titanium oxyfluoride (TiOF2) [No. 20], at T = 600 K | r2SCAN+rVV10 | median mean free path (MFP) of heat-conducting phonons 5.3 nm | median vg of heat-carrying phonons 3.1 km/s | median lifetime of heat-carrying phonons 1.9 ps
Br3 Fe1 Tl1 [No. 62], at T = 300 K | r2SCAN+U+rVV10 | median mean free path (MFP) of heat-conducting phonons 11 nm | median vg of heat-carrying phonons 1.2 km/s | median lifetime of heat-carrying phonons 8.3 ps